DFT-PBEsol run on ZnAl2Se2S2 (space group C2), temperature: 300 finished: lattice thermal conductivity along the most conductive direction at 300 K from the Boltzmann transport equation with PBEsol = 10.18 W/m·K, κl,avg (300 K, isotopically pure, BTE, PBEsol) = 9.58 W/m·K, τ_4ph⁻¹/τ_tot⁻¹ of heat-carrying modes (300 K, BTE, PBEsol) = 7.0 %, mean free path at which the normalised cumulative κph reaches 0.5 at 300 K in PBEsol BTE calculations = 126.5 nm, κL along a at 300 K (PBEsol, phonon BTE) = 8.28 W/m·K, κL along b at 300 K (BTE, PBEsol) = 10.18 W/m·K